Simulation summary

crystal & space group & system & functional & remark & result \\
\hline
BeCdMgSe4Zn & I-4, #82 & - & Hartree-Fock & - & lowest optical phonon at the zone centre (negative if imaginary) 79.30 cm⁻¹ \\
LaRhSi(111) slab & P2_13, #198 & Rh termination above 3 Si & r2SCAN & - & work function 4.04 eV \\
Al0.933B0.067N & P6_3mc, #186 & randomly mixed alloy & r2SCAN & - & volume 10.1 Å³/atom \\
Fe2La5 & C2/c, #15 & - & r2SCAN & - & bulk modulus 30 GPa \\
C7H5F2NO & P2_1/c, #14 & - & r2SCAN+rVV10 & - & field gradient Vzz (O) -13.7 ×10²¹ V/m²; field gradient's asymmetry (O) 0.50; quadrupole coupling size (O) 8.48 MHz; highest NQR line (O) 2.44 MHz; field gradient Vzz (N) -6.10 ×10²¹ V/m²; field gradient's asymmetry (N) 0.34 \\
Au2BaSe4Si & I222, #23 & - & r2SCAN+rVV10 & without LO-TO splitting & highest zone-center phonon frequency 414 cm-1 \\
Ag2GaInTe4 & I-4, #82 & F on the Te site & r2SCAN+rVV10 with HSE06 band edges & - & zero phonon line (hole capture at charge 0) 0.75 eV; relaxation energy (hole capture at charge 0) 0.52 eV; mean phonon energy (hole capture at charge 0) 14 meV; lower bound on the Huang Rhys factor (hole capture at charge 0) 36.3; classical barrier to nonradiative capture (hole capture at charge 0) 0.02 eV \\
AgMgSn2Sr & I-4m2, #119 & uniaxial ε_[001] = +3%, ε⊥ = 0 & r2SCAN & - & lowest optical phonon at the zone centre (negative if imaginary) 43.58 cm⁻¹ \\
CeK2Te4Y & P2/m, #10 & - & r2SCAN+rVV10 & - & electrons per atom (filled shells, K 3p) 6.0; band centre from the valence band top (filled shells, K 3p) -14.31 eV; electrons per atom (filled shells, Ce 5d) 1.8; electrons per atom (filled shells, Ce 4f) 1.2; band centre from the valence band top (filled shells, Ce 4f) -0.13 eV; electrons per atom (filled shells, Y 4d) 1.8 \\
SrCaCdP2 & Cmc21 & - & r2SCAN+rVV10 & - & field gradient Vzz (Sr) 4.21 ×10²¹ V/m²; field gradient's asymmetry (Sr) 0.15; quadrupole coupling size (Sr) 31.0 MHz; highest NQR line (Sr) 5.16 MHz; field gradient Vzz (Ca) 1.36 ×10²¹ V/m²; field gradient's asymmetry (Ca) 0.25 \\
Ge2O7SrTi & C2, #5 & - & r2SCAN & - & highest phonon frequency 909 cm-1; highest longitudinal phonon frequency at gamma 894 cm-1; mean phonon frequency 386 cm-1; Debye temperature of the mean phonon frequency 741 K; widest phonon gap 77 cm-1; zero point energy 71.8 meV/atom \\
Ga3P2Sb & I-4m2, #119 & +0.8% equibiaxial strain in (001) & PET-OMat-S (machine-learned potential) & - & volume 23.9 Å³/atom \\
amorphous Ni60Fe34Cu6 & - & - & r2SCAN & a learned potential made the glass & density 8.518 g/cm³; mean coordination 12.245; mean bond length 2.514 Å; formation energy 0.065 eV/atom \\
V contact on AlP(001) & - & - & r2SCAN & - & interface energy -0.01 J/m² \\
AlO6RuSr2 & Fm-3m, #225 & +2% equibiaxial strain in (001) & BLYP & not the ground state & density of states within about 0.2 eV of the Fermi level 0.297 states/eV per atom; spin polarisation near the Fermi level 9.82 %; largest spin moment on one atom 1.464 μB \\
Au4C3Ti4 & R-3m, #166 & - & r2SCAN & - & formation energy -0.68 eV/atom \\
BCo2Nb(010) slab & P2_1/c, #14 & 2 Co termination above NbB & r2SCAN & - & work function 4.36 eV \\
BrH2O2Pu & P2_1/m, #11 & - & r2SCAN+U & - & largest spin moment within a sphere 4.49 μB \\
I4MgSn & P2/m, #10 & - & r2SCAN & - & volume 40.1 Å³/atom \\
Cl9PTe & Ima2, #46 & - & r2SCAN+rVV10 & - & non-polar reference's energy above the crystal 22.7 meV/atom \\
FePtSbO6 & P-31c & at 600 K & r2SCAN+U & - & lattice thermal conductivity 6.4 W/(m K); isotopically pure lattice thermal conductivity 6.4 W/(m K); lattice thermal conductivity in 100 nm grains 4.9 W/(m K); lattice thermal diffusivity 1.8 mm²/s; isochoric heat capacity 3.45 MJ/(m³ K); heat capacity weighted anharmonic linewidth percent of frequency 1.8 \\
AgAlSSnTe3 & P1, #1 & - & r2SCAN & - & highest zone-centre vibration of the computed cell 407.5 cm⁻¹; energy of mixing from AgAlSnTe4 and AgAlSnS4 in the I-4 structure 15.85 meV/atom \\
AlLa3MnS7 & P6_3, #173 & magnetic ordering: ferromagnetic & PBEsol+SOC & - & net magnetic moment 0.42 μB/atom \\
C2H10K4N2OPbSe4 & P-1, #2 & - & r2SCAN+rVV10 shifted to the HSE06 gap & - & theoretical onset above band gap 0.00 eV; onset of direct absorption at 10 per μm 2.42 eV; direct absorption at 589 nm 0.00 per μm; efficiency of an ideal solar cell 0.5 μm thick by direct absorption 17.5 % \\